Simulation summary

[SevenNet-0 (machine-learned potential)] AlB2-type magnesium diboride: unit-cell volume = 28.82 Å³, number of atoms in the cell = 3, volume per atom = 9.606 Å³
[r²SCAN] Li8Sb2O8(O2) (P-1): unit-cell volume (Z = 1) = 191.6 Å³
[r²SCAN] bismuth orthoniobate (BiNbO₄) (C2): volume of the unit cell (Z = 2) = 185.6 Å³, volume per atom = 15.47 Å³
[r2SCAN+D4] ZnCuSeBr (Pmmn): unit cell volume (8 atoms) = 179.7 Å³, volume per atom = 22.46 Å³
[AM05] zinc monoxide (ZnO) (P4₂/mmc): volume of the conventional unit cell = 47.92 Å³, number of formula units Z = 2
[MS-B86bl] rock-salt tin monophosphide: cell volume V = 171.6 Å³, number of atoms in the cell = 8
[MACE-MPA-0 (machine-learned potential)] Sr2ZnPAs (P21/m): cell volume = 283.6 Å³, number of atoms in the cell = 10
[SevenNet-l3i5 (machine-learned potential)] AlInSb₂ (R3m): conventional cell volume (hexagonal axes) = 397.9 Å³, number of formula units Z = 3
[HSE] ordered Al₀.₅In₀.₂₅Ga₀.₂₅P₀.₇₅Sb₀.₂₅ (Amm2): cell volume (16 atoms) = 379.4 Å³
[r²SCAN] ordered PdSi₀.₂₅Ge₀.₇₅ (P2₁/m): cell volume V (16 atoms) = 252.8 Å³
[r²SCAN] MgLaNS (R3m): volume of the unit cell (hexagonal axes) = 220.1 Å³, number of formula units Z = 3
[EAM (force field)] Al₅Ni (P4/mmm): unit-cell volume (Z = 1) = 94.73 Å³